Simulation summary

We ran r2SCAN+SOC on Hf$_2$CS [R3m] and found that its density of states within about 0.2 eV of the Fermi level is 0.089 states/eV per atom and its energy relative to the P63/mmc structure is 18.45 meV/atom.

We ran WC on Sc$_4$CAs$_2$ [I4/mmm] (using the Sc$_4$CSb$_2$ cell parameters) and found that its density of states within about 0.2 eV of the Fermi level is 0.941 states/eV per atom.

When TaCu5 [P-62m] (+2% uniaxial strain along [0001]) is calculated with DFT (r2SCAN), the density of states within about 0.2 eV of the Fermi level is 0.372 states/eV per atom, the energy relative to the unstrained cell is 3.470 meV/atom and the uniaxial stress, positive in tension is 4.763 GPa.

When LaCo$_2$Ga$_2$B [P4/mmm] (+2.25% shear deformation between [100] and [001]) is calculated with DFT-PBEsol, the density of states within about 0.2 eV of the Fermi level is 0.563 states/eV per atom, the spin polarisation near the Fermi level is 24.94 %, the largest spin moment on one atom is 0.646 μB, the energy relative to the unstrained cell is 2.115 meV/atom and the shear stress is 2.050 GPa.

We ran hybrid DFT (HSE06) on Ge$_5$C$_3$ [R3m] (using the Si$_5$C$_3$ cell parameters) and found that its density of states within about 0.2 eV of the Fermi level is 0.160 states/eV per atom.

We ran DFT (r2SCAN) on Ag6CdIn [P4/mmm] and found that its density of states within about 0.2 eV of the Fermi level is 0.282 states/eV per atom.

We ran hybrid DFT (HSE06) on Ge$_2$Sn [P4/nmm] (using the Ni$_2$Sn cell parameters) and found that its density of states within about 0.2 eV of the Fermi level is 0.272 states/eV per atom.

When BaSrGa2Si2 [P4mm] is calculated with DFT (LDA), the density of states within about 0.2 eV of the Fermi level is 0.456 states/eV per atom.

We ran DFT (r2SCAN) on Ti$_2$Si [Immm] (using the Ti$_2$Ga cell parameters) and found that its density of states within about 0.2 eV of the Fermi level is 0.743 states/eV per atom, its mean Fermi velocity is 3.334 10⁵ m/s, its Drude plasma energy (mean over directions) is 4.149 eV and its resistivity times mean free path, ρλ (mean over directions) is 11.77 10⁻¹⁶ Ω m².

When ZrCr$_2$ [Fd-3m] (using the TaCr$_2$ cell parameters) is calculated with SCAN+rVV10, the density of states within about 0.2 eV of the Fermi level is 0.621 states/eV per atom and the largest spin moment on one atom is 0.000 μB.

When W$_2$TiCr$_3$ [Amm2] is calculated with HSEsol, the density of states within about 0.2 eV of the Fermi level is 0.394 states/eV per atom.

We ran OFR2 on HfZr3C4 [Pm-3m] and found that its density of states within about 0.2 eV of the Fermi level is 0.137 states/eV per atom.

We ran DFT (r2SCAN) on Ru$_3$AgCo$_3$ [R3m] and found that its density of states within about 0.2 eV of the Fermi level is 0.946 states/eV per atom, its spin polarisation near the Fermi level is 1.77 % and its largest spin moment on one atom is 2.074 μB.

We ran HSEsol on δ-AuSn (-2% (0001) biaxial strain) and found that its density of states within about 0.2 eV of the Fermi level is 0.300 states/eV per atom and its mean Fermi velocity is 12.77 10⁵ m/s.

When CaLaAgGa [F-43m] (using the CaLaCuGa cell parameters) is calculated with DFT (LDA), the density of states within about 0.2 eV of the Fermi level is 0.633 states/eV per atom and the mean Fermi velocity is 4.659 10⁵ m/s.

When CoRuCuAl$_2$ [P4mm] (+3.6% shear deformation between [001] and [100]) is calculated with r2SCAN+rVV10, the density of states within about 0.2 eV of the Fermi level is 0.650 states/eV per atom, the energy relative to the unstrained cell is 6.940 meV/atom and the shear stress is 5.055 GPa.